Computed values

r²SCAN predicts that Na2 Ni3 S4 in Fddd (remark: without LO-TO splitting) has a highest zone-center phonon of 388 cm⁻¹.
r²SCAN predicts that B1 Co1 W1 in Pnma has a shear modulus of 214.5 GPa and a Young's modulus of 536 GPa.
PBEsol predicts that Ca1 Li2 S4 Sn1 in I-42m has a calculated band gap of 2.3 eV.
r²SCAN gives F6 Fe1 Ni1 in R-3 a formation energy of -2.3 eV per atom.
r2SCAN+U fit to orders, Monte Carlo predicts that cobaltic fluoride in C2/c has a Néel temperature by the fit to orders of 372 K. As measured, CoF3 (rhombohedral) has a Néel temperature of 460 K (G-type).
TASK gives elpasolite Cs2NaYBr6 in Fm-3m a calculated smallest direct gap of 5.763 eV.
r2SCAN+rVV10 predicts that lithium iodate in P63 has a magnetic moment of 0.0 μB per atom.
PBEsol gives hexagonal WC in P-6m2 a lattice constant a of 2.898 Å, a lattice constant c of 2.827 Å, a density of 15.81 g/cm³, a mean distance to the nearest neighbour of 2.191 Å, a shortest distance from W to its first shell of neighbours of 2.191 Å and a longest distance from W to its first shell of neighbours of 2.191 Å. When it is measured, a = 2.9, c = 2.828 Å (WC type) and the density is 15630 kg/m³, or 15.63 g/cm³ (hexagonal).